DFT results

cadmium scandium indium selenide (CdScInSe$_4$) (space group P222) was studied in DFT-LDA, where its volume of the conventional unit cell (Z = 1) equals 190.5 Å³.
Within r2SCAN+rVV10, scandium lead nitride (Sc$_3$Pb$_2$N$_2$) (space group P-3m1) is found to have a cell volume of 122.1 Å³ and a number of formula units Z of 1.
BaSb$_2$Po$_5$ (space group P4/mmm) was studied in r²SCAN, where its cell volume equals 303.4 Å³ and its number of formula units Z equals 1.
lithium bismuth hydride (Li$_4$BiH$_4$) (space group I4/m) was studied in rSCAN, where its unit cell volume equals 200.0 Å³, its number of formula units Z equals 2 and its volume per atom equals 11.11 Å³.